DFT results

DFT (LDA) gives Bi4Te4SeS [P2/m] a volume of the conventional unit cell of 307.0 Å³, a number of atoms in the cell of 10 and a volume per atom of 30.70 Å³.